Computed values

| Formula | Space group | System | Functional | Calculated E_gap [eV] |
|---|---|---|---|---|
| rhombohedral KNa2Au3SbP | R3m, #160 | +1.6% biaxial strain in the (0001) plane | SOGGA11-X | 2.3 |
| Ti2WMoC4 | C2/m | - | r²SCAN+D3(BJ) | 0.0 |